Simulation summary

TaS5 [P21/m], electrons; r2SCAN + spin-orbit coupling (remark: The undoped crystal's own electrons and holes change the coefficient by 10 μV/K or more up to 10²¹ per cm³ at 300 K, up to 10²¹ at 600 K and up to 10²¹ at 900 K, and the second set's often at heavier doping and lower temperature too. Those values hang on the overlap, and on giving electrons and holes the same relaxation time. r2SCAN can close a real gap. HSE06 gives these bands no gap); Seebeck coefficient at 600 K and a carrier concentration of 1e+18 cm⁻³: -11 μV/K; Seebeck coefficient at 600 K and a carrier concentration of 1e+19 cm⁻³: -11 μV/K; Seebeck coefficient at 600 K and a carrier concentration of 1e+20 cm⁻³: -11 μV/K
Pt4ZrHf2Sb4 [I-42m, #121], electrons as charge carriers; HSE06 + spin-orbit coupling; Seebeck coefficient at 600 K and a carrier concentration of 1e+18 cm⁻³: -622 μV/K; Seebeck coefficient at 600 K and a carrier concentration of 1e+19 cm⁻³: -428 μV/K; Seebeck coefficient at 600 K and a carrier concentration of 1e+20 cm⁻³: -257 μV/K; Seebeck coefficient at 600 K and a carrier concentration of 1e+21 cm⁻³: -122 μV/K
hexagonal cadmium selenide, electrons as charge carriers; HSE06 + spin-orbit coupling; Seebeck coefficient at 600 K and a carrier concentration of 1e+18 cm⁻³: -310 μV/K; Seebeck coefficient at 600 K and a carrier concentration of 1e+19 cm⁻³: -136 μV/K
Al5Sb3Te3 [Pmm2, #25], holes in the valence band; HSE06 + spin-orbit coupling; Seebeck coefficient at 600 K and a carrier concentration of 1e+18 cm⁻³: 571 μV/K; Seebeck coefficient at 600 K and a carrier concentration of 1e+19 cm⁻³: 373 μV/K; Seebeck coefficient at 600 K and a carrier concentration of 1e+20 cm⁻³: 181 μV/K; Seebeck coefficient at 600 K and a carrier concentration of 1e+21 cm⁻³: 38 μV/K
PtCs2H4 [P42/mnm, #136], holes in the valence band; r2SCAN + spin-orbit coupling (remark: The holes are so heavy that they may hop rather than move in bands, which the calculation assumes); Seebeck coefficient at 600 K and a carrier concentration of 1e+18 cm⁻³: 812 μV/K; Seebeck coefficient at 600 K and a carrier concentration of 1e+19 cm⁻³: 613 μV/K; Seebeck coefficient at 600 K and a carrier concentration of 1e+20 cm⁻³: 414 μV/K; Seebeck coefficient at 600 K and a carrier concentration of 1e+21 cm⁻³: 212 μV/K
CaTi2O5 [Pmmn], electrons; HSE06 + spin-orbit coupling; Seebeck coefficient at 600 K and a carrier concentration of 1e+18 cm⁻³: -663 μV/K; Seebeck coefficient at 600 K and a carrier concentration of 1e+19 cm⁻³: -465 μV/K; Seebeck coefficient at 600 K and a carrier concentration of 1e+20 cm⁻³: -269 μV/K; Seebeck coefficient at 600 K and a carrier concentration of 1e+21 cm⁻³: -88 μV/K
Cs2PSe5 [P-1], electrons; HSE06 + spin-orbit coupling; Seebeck coefficient at 600 K and a carrier concentration of 1e+18 cm⁻³: -639 μV/K; Seebeck coefficient at 600 K and a carrier concentration of 1e+19 cm⁻³: -441 μV/K; Seebeck coefficient at 600 K and a carrier concentration of 1e+20 cm⁻³: -245 μV/K; Seebeck coefficient at 600 K and a carrier concentration of 1e+21 cm⁻³: -59 μV/K
Bi2SiO5 (bismuth metasilicate) [Cmc21, #36], electrons as charge carriers; r2SCAN + spin-orbit coupling; Seebeck coefficient at 600 K and a carrier concentration of 1e+18 cm⁻³: -571 μV/K; Seebeck coefficient at 600 K and a carrier concentration of 1e+19 cm⁻³: -373 μV/K; Seebeck coefficient at 600 K and a carrier concentration of 1e+20 cm⁻³: -182 μV/K; Seebeck coefficient at 600 K and a carrier concentration of 1e+21 cm⁻³: -35 μV/K
GaF3 (gallium fluoride) [R-3c, #167], holes in the valence band; r2SCAN + spin-orbit coupling (remark: The holes are so heavy that they may hop rather than move in bands, which the calculation assumes); Seebeck coefficient at 600 K and a carrier concentration of 1e+18 cm⁻³: 910 μV/K; Seebeck coefficient at 600 K and a carrier concentration of 1e+19 cm⁻³: 712 μV/K; Seebeck coefficient at 600 K and a carrier concentration of 1e+20 cm⁻³: 514 μV/K; Seebeck coefficient at 600 K and a carrier concentration of 1e+21 cm⁻³: 315 μV/K
SrCuAs [P63/mmc], electrons; r2SCAN + spin-orbit coupling (remark: The undoped crystal's own electrons and holes change the coefficient by 10 μV/K or more up to 10¹⁹ per cm³ at 300 K, up to 10²⁰ at 600 K and up to 10²⁰ at 900 K, and the second set's often at heavier doping and lower temperature too. Those values, of which some even have their sign reversed, hang on the gap, and on giving electrons and holes the same relaxation time. r2SCAN usually makes a gap too narrow. HSE06 gives these bands a gap of 0.49 eV); Seebeck coefficient at 600 K and a carrier concentration of 1e+18 cm⁻³: 54 μV/K; Seebeck coefficient at 600 K and a carrier concentration of 1e+20 cm⁻³: -191 μV/K; Seebeck coefficient at 600 K and a carrier concentration of 1e+21 cm⁻³: -107 μV/K
loellingite iron diarsenide, holes in the valence band; r2SCAN + spin-orbit coupling (remark: The undoped crystal's own electrons and holes change the coefficient by 10 μV/K or more up to 10¹⁹ per cm³ at 600 K and up to 10²⁰ at 900 K, and the second set's often at heavier doping and lower temperature too. Those values, of which some even have their sign reversed, hang on the gap, and on giving electrons and holes the same relaxation time. r2SCAN usually makes a gap too narrow. HSE06 gives these bands a gap of 1.29 eV); Seebeck coefficient at 600 K and a carrier concentration of 1e+18 cm⁻³: -63 μV/K; Seebeck coefficient at 600 K and a carrier concentration of 1e+19 cm⁻³: 320 μV/K; Seebeck coefficient at 600 K and a carrier concentration of 1e+20 cm⁻³: 426 μV/K; Seebeck coefficient at 600 K and a carrier concentration of 1e+21 cm⁻³: 238 μV/K
SnCdAg2Se2S2 [Fmm2, #42], electrons as charge carriers; HSE06 + spin-orbit coupling; Seebeck coefficient at 600 K and a carrier concentration of 1e+18 cm⁻³: -329 μV/K; Seebeck coefficient at 600 K and a carrier concentration of 1e+19 cm⁻³: -152 μV/K; Seebeck coefficient at 600 K and a carrier concentration of 1e+20 cm⁻³: -49 μV/K
Al3O7P [R3m, #160], holes in the valence band; r2SCAN + spin-orbit coupling; Seebeck coefficient at 600 K and a carrier concentration of 1e+18 cm⁻³: 816 μV/K; Seebeck coefficient at 600 K and a carrier concentration of 1e+19 cm⁻³: 618 μV/K; Seebeck coefficient at 600 K and a carrier concentration of 1e+20 cm⁻³: 420 μV/K; Seebeck coefficient at 600 K and a carrier concentration of 1e+21 cm⁻³: 226 μV/K
HfZnBa2S5 [Cmc21, #36], holes in the valence band; r2SCAN + spin-orbit coupling (remark: The undoped crystal's own electrons and holes change the coefficient by 10 μV/K or more up to 10¹⁸ per cm³ at 900 K, and the second set's often at heavier doping and lower temperature too. Those values hang on the gap, and on giving electrons and holes the same relaxation time. r2SCAN usually makes a gap too narrow. HSE06 gives these bands a gap of 1.90 eV); Seebeck coefficient at 600 K and a carrier concentration of 1e+18 cm⁻³: 659 μV/K; Seebeck coefficient at 600 K and a carrier concentration of 1e+19 cm⁻³: 462 μV/K; Seebeck coefficient at 600 K and a carrier concentration of 1e+20 cm⁻³: 272 μV/K; Seebeck coefficient at 600 K and a carrier concentration of 1e+21 cm⁻³: 119 μV/K
ordered CdSe0.2S0.8 [R3m, #160], holes in the valence band; HSE06 + spin-orbit coupling; Seebeck coefficient at 600 K and a carrier concentration of 1e+18 cm⁻³: 512 μV/K; Seebeck coefficient at 600 K and a carrier concentration of 1e+19 cm⁻³: 316 μV/K; Seebeck coefficient at 600 K and a carrier concentration of 1e+20 cm⁻³: 141 μV/K; Seebeck coefficient at 600 K and a carrier concentration of 1e+21 cm⁻³: 53 μV/K
ordered W0.5Mo0.5Se2 [Cmm2, #35], holes in the valence band; HSE06 + spin-orbit coupling; Seebeck coefficient at 600 K and a carrier concentration of 1e+18 cm⁻³: 618 μV/K; Seebeck coefficient at 600 K and a carrier concentration of 1e+19 cm⁻³: 421 μV/K; Seebeck coefficient at 600 K and a carrier concentration of 1e+20 cm⁻³: 235 μV/K; Seebeck coefficient at 600 K and a carrier concentration of 1e+21 cm⁻³: 78 μV/K
Nb3Sb2Te5 [I-43m, #217], holes in the valence band; HSE06 + spin-orbit coupling; Seebeck coefficient at 600 K and a carrier concentration of 1e+18 cm⁻³: 709 μV/K; Seebeck coefficient at 600 K and a carrier concentration of 1e+19 cm⁻³: 511 μV/K; Seebeck coefficient at 600 K and a carrier concentration of 1e+20 cm⁻³: 313 μV/K; Seebeck coefficient at 600 K and a carrier concentration of 1e+21 cm⁻³: 125 μV/K
In5AgTe8 [P-42m, #111], holes in the valence band; r2SCAN + spin-orbit coupling (remark: The undoped crystal's own electrons and holes change the coefficient by 10 μV/K or more up to 10¹⁸ per cm³ at 600 K and up to 10¹⁹ at 900 K, and the second set's often at heavier doping and lower temperature too. Those values, of which some even have their sign reversed, hang on the gap, and on giving electrons and holes the same relaxation time. r2SCAN usually makes a gap too narrow. HSE06 gives these bands a gap of 0.90 eV); Seebeck coefficient at 600 K and a carrier concentration of 1e+18 cm⁻³: 607 μV/K; Seebeck coefficient at 600 K and a carrier concentration of 1e+19 cm⁻³: 437 μV/K; Seebeck coefficient at 600 K and a carrier concentration of 1e+20 cm⁻³: 268 μV/K; Seebeck coefficient at 600 K and a carrier concentration of 1e+21 cm⁻³: 110 μV/K
BaGeSi3O9 [P-6c2, #188], holes in the valence band; r2SCAN + spin-orbit coupling; Seebeck coefficient at 600 K and a carrier concentration of 1e+18 cm⁻³: 760 μV/K; Seebeck coefficient at 600 K and a carrier concentration of 1e+19 cm⁻³: 562 μV/K; Seebeck coefficient at 600 K and a carrier concentration of 1e+20 cm⁻³: 364 μV/K; Seebeck coefficient at 600 K and a carrier concentration of 1e+21 cm⁻³: 170 μV/K
Ge3Se2S [C2/m], electrons; r2SCAN + spin-orbit coupling (remark: The undoped crystal's own electrons and holes change the coefficient by 10 μV/K or more up to 10¹⁹ per cm³ at 300 K, up to 10¹⁹ at 600 K and up to 10²⁰ at 900 K, and the second set's often at heavier doping and lower temperature too. Those values, of which some even have their sign reversed, hang on the overlap, and on giving electrons and holes the same relaxation time. r2SCAN can close a real gap. HSE06 gives these bands a gap of 0.15 eV); Seebeck coefficient at 600 K and a carrier concentration of 1e+18 cm⁻³: 35 μV/K; Seebeck coefficient at 600 K and a carrier concentration of 1e+19 cm⁻³: -95 μV/K; Seebeck coefficient at 600 K and a carrier concentration of 1e+20 cm⁻³: -177 μV/K; Seebeck coefficient at 600 K and a carrier concentration of 1e+21 cm⁻³: -85 μV/K
albite (AlNaSi3O8), holes in the valence band; r2SCAN + spin-orbit coupling (remark: The holes are so heavy that they may hop rather than move in bands, which the calculation assumes); Seebeck coefficient at 600 K and a carrier concentration of 1e+18 cm⁻³: 789 μV/K; Seebeck coefficient at 600 K and a carrier concentration of 1e+19 cm⁻³: 591 μV/K; Seebeck coefficient at 600 K and a carrier concentration of 1e+20 cm⁻³: 392 μV/K; Seebeck coefficient at 600 K and a carrier concentration of 1e+21 cm⁻³: 193 μV/K
Ag3N5O6 [Cmc21, #36], holes in the valence band; HSE06 + spin-orbit coupling; Seebeck coefficient at 600 K and a carrier concentration of 1e+18 cm⁻³: 750 μV/K; Seebeck coefficient at 600 K and a carrier concentration of 1e+19 cm⁻³: 551 μV/K; Seebeck coefficient at 600 K and a carrier concentration of 1e+20 cm⁻³: 354 μV/K; Seebeck coefficient at 600 K and a carrier concentration of 1e+21 cm⁻³: 164 μV/K
Ag3RbS2 [C2/m, #12], holes in the valence band; HSE06 + spin-orbit coupling; Seebeck coefficient at 600 K and a carrier concentration of 1e+18 cm⁻³: 652 μV/K; Seebeck coefficient at 600 K and a carrier concentration of 1e+19 cm⁻³: 454 μV/K; Seebeck coefficient at 600 K and a carrier concentration of 1e+20 cm⁻³: 260 μV/K; Seebeck coefficient at 600 K and a carrier concentration of 1e+21 cm⁻³: 94 μV/K
AuTe2Cl [Cmcm], electrons; r2SCAN + spin-orbit coupling (remark: The undoped crystal's own electrons and holes change the coefficient by 10 μV/K or more up to 10²⁰ per cm³ at 300 K, up to 10²¹ at 600 K and up to 10²¹ at 900 K, and the second set's often at heavier doping and lower temperature too. Those values hang on the overlap, and on giving electrons and holes the same relaxation time. r2SCAN can close a real gap. HSE06 gives these bands no gap); Seebeck coefficient at 600 K and a carrier concentration of 1e+18 cm⁻³: -4 μV/K; Seebeck coefficient at 600 K and a carrier concentration of 1e+19 cm⁻³: -5 μV/K; Seebeck coefficient at 600 K and a carrier concentration of 1e+20 cm⁻³: -20 μV/K; Seebeck coefficient at 600 K and a carrier concentration of 1e+21 cm⁻³: -88 μV/K
TiZr2O6 [P42/mnm, #136], electrons as charge carriers; r2SCAN + spin-orbit coupling; Seebeck coefficient at 600 K and a carrier concentration of 1e+18 cm⁻³: -823 μV/K; Seebeck coefficient at 600 K and a carrier concentration of 1e+19 cm⁻³: -625 μV/K; Seebeck coefficient at 600 K and a carrier concentration of 1e+20 cm⁻³: -426 μV/K; Seebeck coefficient at 600 K and a carrier concentration of 1e+21 cm⁻³: -229 μV/K
BaTiTeO6 [P312], electrons; r2SCAN + spin-orbit coupling; Seebeck coefficient at 600 K and a carrier concentration of 1e+18 cm⁻³: -612 μV/K; Seebeck coefficient at 600 K and a carrier concentration of 1e+19 cm⁻³: -414 μV/K; Seebeck coefficient at 600 K and a carrier concentration of 1e+20 cm⁻³: -225 μV/K; Seebeck coefficient at 600 K and a carrier concentration of 1e+21 cm⁻³: -71 μV/K
Cd2Sn2Sb3As [C2], electrons; HSE06 + spin-orbit coupling; Seebeck coefficient at 600 K and a carrier concentration of 1e+18 cm⁻³: -96 μV/K; Seebeck coefficient at 600 K and a carrier concentration of 1e+19 cm⁻³: -75 μV/K
Al2ZnB28 [P1, #1], electrons as charge carriers; HSE06 + spin-orbit coupling; Seebeck coefficient at 600 K and a carrier concentration of 1e+18 cm⁻³: -628 μV/K; Seebeck coefficient at 600 K and a carrier concentration of 1e+19 cm⁻³: -430 μV/K; Seebeck coefficient at 600 K and a carrier concentration of 1e+20 cm⁻³: -237 μV/K; Seebeck coefficient at 600 K and a carrier concentration of 1e+21 cm⁻³: -64 μV/K
NbInSrBaO6 [F-43m, #216], electrons as charge carriers; HSE06 + spin-orbit coupling; Seebeck coefficient at 600 K and a carrier concentration of 1e+18 cm⁻³: -828 μV/K; Seebeck coefficient at 600 K and a carrier concentration of 1e+19 cm⁻³: -630 μV/K; Seebeck coefficient at 600 K and a carrier concentration of 1e+20 cm⁻³: -431 μV/K; Seebeck coefficient at 600 K and a carrier concentration of 1e+21 cm⁻³: -234 μV/K
BaInBF6 [P1, #1], holes in the valence band; r2SCAN + spin-orbit coupling (remark: The holes are so heavy that they may hop rather than move in bands, which the calculation assumes); Seebeck coefficient at 600 K and a carrier concentration of 1e+18 cm⁻³: 789 μV/K; Seebeck coefficient at 600 K and a carrier concentration of 1e+19 cm⁻³: 590 μV/K; Seebeck coefficient at 600 K and a carrier concentration of 1e+20 cm⁻³: 392 μV/K; Seebeck coefficient at 600 K and a carrier concentration of 1e+21 cm⁻³: 195 μV/K
NbSnScO6 [P42nm, #102], holes in the valence band; HSE06 + spin-orbit coupling; Seebeck coefficient at 600 K and a carrier concentration of 1e+18 cm⁻³: 658 μV/K; Seebeck coefficient at 600 K and a carrier concentration of 1e+19 cm⁻³: 460 μV/K; Seebeck coefficient at 600 K and a carrier concentration of 1e+20 cm⁻³: 265 μV/K; Seebeck coefficient at 600 K and a carrier concentration of 1e+21 cm⁻³: 97 μV/K
ordered In1.5Al0.5F3 [Fmmm, #69], electrons as charge carriers; HSE06 + spin-orbit coupling; Seebeck coefficient at 600 K and a carrier concentration of 1e+18 cm⁻³: -645 μV/K; Seebeck coefficient at 600 K and a carrier concentration of 1e+19 cm⁻³: -447 μV/K; Seebeck coefficient at 600 K and a carrier concentration of 1e+20 cm⁻³: -251 μV/K; Seebeck coefficient at 600 K and a carrier concentration of 1e+21 cm⁻³: -80 μV/K